First-principles data

Hf5Si3 [P63/mcm] by r2SCAN, harmonic → max. phonon freq. (r2SCAN) 378 cm^-1, lowest phonon frequency at cell-doubling wave vectors from r2SCAN (negative values denote imaginary modes) 57 cm^-1, top-to-bottom frequency ratio of the lowest-lying gap in the r2SCAN phonon spectrum (set to 1 in the absence of a gap) 1.068
Fe3NiP4 [Pm] by r2SCAN, harmonic → max. phonon freq. (r2SCAN) 446 cm^-1, lowest phonon frequency at cell-doubling wave vectors from r2SCAN (negative values denote imaginary modes) 116 cm^-1, upper-to-lower edge frequency ratio of the lowest phonon band gap (r2SCAN, 1 if no gap) 1, harmonic vibrational heat capacity per unit volume at 298 K calculated with r2SCAN 3.061 MJ/(m³·K)